Calculated properties

* ZnAs2 (space group I4122): r2SCAN largest longitudinal e 0.00 C/m², largest longitudinal d 0.0 pC/N, largest shear d 7.4 pC/N, size of hydrostatic d 0.0 pC/N, largest longitudinal g 0.0 mV m/N, largest thickness coupling k2 0.0 %
* Ca2Ni3Pt (space group R-3m): r2SCAN net spin moment (with spin-orbit coupling) 0.13 μB per formula unit